| compound | space group | system | method | result |
|---|---|---|---|---|
| K3HoSi2O7 | P6_3/mcm | - | r2SCAN | Cv (T = 50 K) 56 J/(mol K); Cv (T = 100 K) 129 J/(mol K); Cv (T = 200 K) 203 J/(mol K); Cv (T = 298 K) 242 J/(mol K); Cv (T = 600 K) 294 J/(mol K); Cv (T = 1000 K) 312 J/(mol K) |
| Sr4AgTi3O12 | Im-3m | - | r2SCAN | E above hull 82 meV per atom; cohesive energy per atom 5.77 eV per atom; DOS(E_F) 0.15 per eV per atom; γ_bare 7.0 mJ/(mol K²); density 5.40 g/cm³ |
| Fe7Ni3 | C2/m | +2% [001] uniaxial strain | PBEsol+DMFT | Sommerfeld constant 214.2 mJ/(mol K²) |
| Sr2Au | Pnnm | - | r2SCAN | E above hull 2 meV per atom; cohesive energy per atom 2.93 eV per atom; DOS(E_F) 0.55 per eV per atom; γ_bare 3.93 mJ/(mol K²); density 4.95 g/cm³; formation energy per atom including spin-orbit coupling -0.588 eV per atom |
| SrFe2PAs | I4mm | - | r2SCAN | lowest q = 0 optical phonon frequency ν_opt (minus sign if imaginary) 115.7 cm-1; direction-averaged CLTE at room temperature 11.08 ppm/°C; overall Grueneisen parameter (T = 300 K) 1.292; C_p at room temperature 114.35 J/(mol K); absolute entropy at 298.15 K 140.70 J/(mol K) |
| La6Ge2BiSe3 | C2/m | - | r2SCAN+rVV10 | E above hull 29 meV per atom; cohesive energy per atom 5.39 eV per atom; DOS(E_F) 0.23 per eV per atom; γ_bare 6.5 mJ/(mol K²); density 6.44 g/cm³; formation energy per atom including spin-orbit coupling -1.714 eV per atom |
| Zr6RhZn | R-3 | - | r2SCAN | E above hull 84 meV per atom; cohesive energy per atom 5.36 eV per atom; DOS(E_F) 1.09 per eV per atom; γ_bare 20.56 mJ/(mol K²); density 7.25 g/cm³ |
| Y6Zn5Sn | Immm | - | r2SCAN | E above hull 45 meV per atom; cohesive energy per atom 3.40 eV per atom; DOS(E_F) 0.78 per eV per atom; γ_bare 22.2 mJ/(mol K²); density 5.81 g/cm³; formation energy per atom including spin-orbit coupling -0.459 eV per atom |
| TiZrBi | P4/nmm | with the lattice vectors of ScZrBi | PBEsol+DMFT | Sommerfeld constant 20.448 mJ/(mol K²) |
| LuInN2 | I4_1/amd | - | PBEsol | lowest q = 0 optical phonon frequency ν_opt (minus sign if imaginary) 117.6 cm-1; direction-averaged CLTE at room temperature 9.248 ppm/°C; CTE perpendicular to c at room temperature 9.732 ppm/°C; α_c at room temperature 8.281 ppm/°C; overall Grueneisen parameter (T = 300 K) 1.862; C_p at room temperature 85.00 J/(mol K) |
| Y3Hf3Rh9Si2 | P-62m | - | r2SCAN | E above hull 0.0 meV per atom; cohesive energy per atom 6.31 eV per atom; DOS(E_F) 0.25 per eV per atom; γ_bare 9.9 mJ/(mol K²); density 10.19 g/cm³; formation energy per atom including spin-orbit coupling -1.028 eV per atom |
| Mn7GeN2 | P4/mmm | - | r2SCAN | E above hull 20 meV per atom; cohesive energy per atom 3.94 eV per atom; DOS(E_F) 0.50 per eV per atom; γ_bare 11.7 mJ/(mol K²); density 6.37 g/cm³ |